Simulation summary

Al4AsSb3 [Pmm2]
functional: HSE06 hybrid DFT
conventional cell volume (8 atoms): 221.0 Å³

BeMgGe₂As₄ [I4̄]
functional: PBEsol+D3
volume of the conventional unit cell: 345.9 Å³
number of atoms in the cell: 16

NbBrCl [P1̄]
functional: HSE06+D3
unit cell volume: 251.8 Å³
number of formula units Z: 4

LiSeAsO [Cm]
functional: r2SCAN meta-GGA
cell volume V: 150.9 Å³
number of atoms in the cell: 8